Simulation summary

- C2H8Br3CuNO (No. 2): r2SCAN+rVV10 stiffness coefficient c44 8.9 GPa, stiffness coefficient c55 11.9 GPa, stiffness coefficient c66 8.0 GPa, stiffness coefficient c14 -0.3 GPa, stiffness coefficient c15 6.3 GPa, stiffness coefficient c16 -4.0 GPa
- GaTa2C (No. 160): r²SCAN stiffness coefficient c11 369 GPa, stiffness coefficient c12 119 GPa, stiffness coefficient c13 148 GPa, stiffness coefficient c33 340 GPa, stiffness coefficient c44 146 GPa, stiffness coefficient c14 -26.0 GPa
- BiGa2Au3 (No. 59): r²SCAN stiffness coefficient c11 83.6 GPa, stiffness coefficient c12 69.1 GPa, stiffness coefficient c13 61.1 GPa, stiffness coefficient c22 126 GPa, stiffness coefficient c23 71.2 GPa, stiffness coefficient c33 186 GPa
- Mo2Co3Rh3 (Pm): r²SCAN stiffness coefficient c44 102 GPa, stiffness coefficient c55 107 GPa, stiffness coefficient c66 107 GPa, stiffness coefficient c15 4.1 GPa, stiffness coefficient c25 12.6 GPa, stiffness coefficient c35 -17.3 GPa
- Co3FeB4 (No. 6): r²SCAN stiffness coefficient c11 505 GPa, stiffness coefficient c12 204 GPa, stiffness coefficient c13 198 GPa, stiffness coefficient c22 500 GPa, stiffness coefficient c23 226 GPa, stiffness coefficient c33 405 GPa
- Y2NiRuO6 (P21/c): r2SCAN+U stiffness coefficient c11 262 GPa, stiffness coefficient c12 166 GPa, stiffness coefficient c13 114 GPa, stiffness coefficient c22 322 GPa, stiffness coefficient c23 154 GPa, stiffness coefficient c33 281 GPa
- GaCoLa3 (No. 12): r²SCAN stiffness coefficient c46 9.2 GPa
- Cu3GdBa2O7 (No. 47): r²SCAN stiffness coefficient c11 234 GPa, stiffness coefficient c12 123 GPa, stiffness coefficient c13 69.8 GPa, stiffness coefficient c22 262 GPa, stiffness coefficient c23 66.3 GPa, stiffness coefficient c33 168 GPa
- Ga2PbBr8 (No. 12): r2SCAN+rVV10 stiffness coefficient c11 16.4 GPa, stiffness coefficient c12 6.9 GPa, stiffness coefficient c13 9.5 GPa, stiffness coefficient c22 9.3 GPa, stiffness coefficient c23 6.8 GPa, stiffness coefficient c33 21.8 GPa
- Ga4Rh5Ge (No. 123): r²SCAN stiffness coefficient c11 321 GPa, stiffness coefficient c12 108 GPa, stiffness coefficient c13 191 GPa, stiffness coefficient c33 235 GPa, stiffness coefficient c44 62.1 GPa, stiffness coefficient c66 58.6 GPa
- Ti2Co2Ir2ZnAl (P-4m2): r²SCAN stiffness coefficient c11 343 GPa, stiffness coefficient c12 95.4 GPa, stiffness coefficient c13 171 GPa, stiffness coefficient c33 266 GPa, stiffness coefficient c44 127 GPa, stiffness coefficient c66 46.6 GPa
- Zn11RhY (No. 12): r²SCAN stiffness coefficient c46 0.3 GPa
- HT-PdYbSb: r²SCAN stiffness coefficient c44 40.7 GPa, stiffness coefficient c55 35.0 GPa, stiffness coefficient c66 30.7 GPa
- Co5Nb4Sb5 (No. 82): r²SCAN stiffness coefficient c16 5.3 GPa
- GaCu2Mg2 (No. 71): r²SCAN stiffness coefficient c11 159 GPa, stiffness coefficient c12 78.6 GPa, stiffness coefficient c13 40.4 GPa, stiffness coefficient c22 157 GPa, stiffness coefficient c23 40.7 GPa, stiffness coefficient c33 111 GPa
- La2SbN (No. 62): r2SCAN+rVV10 stiffness coefficient c11 73.4 GPa, stiffness coefficient c12 34.7 GPa, stiffness coefficient c13 29.3 GPa, stiffness coefficient c22 103 GPa, stiffness coefficient c23 54.8 GPa, stiffness coefficient c33 43.5 GPa
- CoPt (C2/m): r²SCAN stiffness coefficient c46 -17.5 GPa
- Pr2Be2GeO7 (P-421m): r²SCAN stiffness coefficient c11 274 GPa, stiffness coefficient c12 116 GPa, stiffness coefficient c13 96.5 GPa, stiffness coefficient c33 249 GPa, stiffness coefficient c44 78.1 GPa, stiffness coefficient c66 89.8 GPa
- Ca3In2Al (Cmmm): r²SCAN stiffness coefficient c11 85.1 GPa, stiffness coefficient c12 -1.7 GPa, stiffness coefficient c13 32.2 GPa, stiffness coefficient c22 85.4 GPa, stiffness coefficient c23 31.9 GPa, stiffness coefficient c33 51.7 GPa
- PtCo7 (No. 225): r²SCAN stiffness coefficient c11 283 GPa, stiffness coefficient c12 172 GPa, stiffness coefficient c44 148 GPa
- YCa2Se3 (No. 71): r2SCAN+rVV10 stiffness coefficient c11 116 GPa, stiffness coefficient c12 18.3 GPa, stiffness coefficient c13 57.4 GPa, stiffness coefficient c22 159 GPa, stiffness coefficient c23 18.6 GPa, stiffness coefficient c33 116 GPa
- Be2Zn2K2Si3O11 (No. 74): r²SCAN stiffness coefficient c11 186 GPa, stiffness coefficient c12 83.2 GPa, stiffness coefficient c13 71.6 GPa, stiffness coefficient c22 213 GPa, stiffness coefficient c23 81.6 GPa, stiffness coefficient c33 131 GPa
- Y4SnAsTe2 (P2/m): r2SCAN+rVV10 stiffness coefficient c46 19.8 GPa
- RbCuAu2S2 (C2/m): r2SCAN+rVV10 stiffness coefficient c44 11.6 GPa, stiffness coefficient c55 19.9 GPa, stiffness coefficient c66 10.4 GPa, stiffness coefficient c15 -9.8 GPa, stiffness coefficient c25 9.0 GPa, stiffness coefficient c35 2.0 GPa
- Al5Cr2Zr (No. 139): r²SCAN stiffness coefficient c11 217 GPa, stiffness coefficient c12 31.2 GPa, stiffness coefficient c13 77.0 GPa, stiffness coefficient c33 163 GPa, stiffness coefficient c44 108 GPa, stiffness coefficient c66 76.7 GPa
- FePO4·H2O (No. 15): r2SCAN+U stiffness coefficient c11 172 GPa, stiffness coefficient c12 82.2 GPa, stiffness coefficient c13 36.9 GPa, stiffness coefficient c22 133 GPa, stiffness coefficient c23 37.0 GPa, stiffness coefficient c33 110 GPa
- C18H26N4O12Zn (No. 2): r2SCAN+rVV10 stiffness coefficient c44 11.9 GPa, stiffness coefficient c55 14.0 GPa, stiffness coefficient c66 11.0 GPa, stiffness coefficient c14 7.3 GPa, stiffness coefficient c15 -6.6 GPa, stiffness coefficient c16 -9.3 GPa
- CuCaSbSe3 (No. 11): r²SCAN stiffness coefficient c46 -0.2 GPa
- WSc2O6 (No. 136): r²SCAN stiffness coefficient c11 258 GPa, stiffness coefficient c12 181 GPa, stiffness coefficient c13 131 GPa, stiffness coefficient c33 427 GPa, stiffness coefficient c44 90.1 GPa, stiffness coefficient c66 186 GPa
- ScY3La2Te6 (No. 12): r2SCAN+rVV10 stiffness coefficient c44 70.8 GPa, stiffness coefficient c55 19.1 GPa, stiffness coefficient c66 14.5 GPa, stiffness coefficient c15 23.7 GPa, stiffness coefficient c25 -12.3 GPa, stiffness coefficient c35 -10.8 GPa
- Y2BaGeN4 (No. 63): r²SCAN stiffness coefficient c44 65.4 GPa, stiffness coefficient c55 88.7 GPa, stiffness coefficient c66 75.8 GPa
- VNb2C2 (No. 12): r²SCAN stiffness coefficient c11 474 GPa, stiffness coefficient c12 87.4 GPa, stiffness coefficient c13 146 GPa, stiffness coefficient c22 547 GPa, stiffness coefficient c23 122 GPa, stiffness coefficient c33 390 GPa